barium yttrium oxide BaY5O8 [Pmn2_1, #31]; r²SCAN; unit-cell volume (28 atoms): 405.4 Å³; volume per atom: 14.48 Å³
lithium mercury bromide Li2HgBr4 [Pmn2_1, #31]; GGA-PBEsol; unit-cell volume (14 atoms): 399.0 Å³